Computed values

[r2SCAN+rVV10] paraelectric SbSI [Pnma]: bulk modulus = 21 GPa
[r2SCAN+SOC] IrSe2 [Pnma] (remark: The undoped crystal's own electrons and holes change the coefficient by 10 μV/K or more up to 10²¹ per cm³ at 300 K, up to 10²¹ at 600 K and up to 10²¹ at 900 K, and the second set's often at heavier doping and lower temperature too. Those values hang on the overlap, and on giving electrons and holes the same relaxation time. r2SCAN can close a real gap. HSE06 gives these bands no gap): undoped conductivity over relaxation time (a, 300 K) = 96 ×10¹⁸ per Ω m s, undoped conductivity over relaxation time (a, 600 K) = 110 ×10¹⁸ per Ω m s, undoped conductivity over relaxation time (a, 900 K) = 130 ×10¹⁸ per Ω m s, undoped conductivity over relaxation time (b, 300 K) = 68 ×10¹⁸ per Ω m s, undoped conductivity over relaxation time (b, 600 K) = 75 ×10¹⁸ per Ω m s, undoped conductivity over relaxation time (b, 900 K) = 81 ×10¹⁸ per Ω m s
[MACE-MPA-0 (machine-learned potential)] RuCo2NiGe4 [Pm]: bulk modulus = 141 GPa
[r2SCAN with HSE06 band edges] Co2B/4H-SiC(0001) stack (remark: this method failed its lab check): electron barrier = 1.33 eV, hole barrier = 1.80 eV
[HSE06] K3HgNp2O9 [P-3m1]: sizes of the largest moments within atomic spheres (Np) = 0.98 μB
[r²SCAN] AuOF [R-3]: formation energy = -0.6 eV/atom
[MACE-MPA-0 (machine-learned potential)] FeCoNi2 [P4/mmm], (001) plane strained biaxially by +2%, remaining dimensions unchanged: lowest optical phonon at the zone centre (negative if imaginary) = 166.9 cm⁻¹
[WC] AgCu [P4/mmm], -1.5% [110] uniaxial strain: density of states within about 0.2 eV of the Fermi level = 0.290 states/eV per atom, mean Fermi velocity = 9.941 10⁵ m/s
[r²SCAN] MgZrIr4Zn2 [P4/mmm]: wavelength (dip in reflectance) = 650 nm, reflectance (dip in reflectance) = 47 %
[r²SCAN] Nd4Mg7Ge6 [C2/m]: mean Bader charge (Nd) = 1.38 e, mean Bader charge (Mg) = 1.48 e, mean Bader charge (Ge) = -2.65 e
[r²SCAN] weberite-type Sm3TaO7 [C2221]: elastic constant (C11) = 172 GPa, elastic constant (C12) = 82.7 GPa, elastic constant (C13) = 104 GPa, elastic constant (C22) = 277 GPa, elastic constant (C23) = 117 GPa, elastic constant (C33) = 311 GPa
[PET-OMAD-S (machine-learned potential)] Cd4ZnS3Se2 [Cm]: bulk modulus = 58 GPa